Crystal & Symmetry & Theory & Number of electrons per f.u. not assigned to any atom \\
\hline
Au$_4$Rb$_{10}$S & R$\bar{3}$m & r2SCAN & 0.12 \\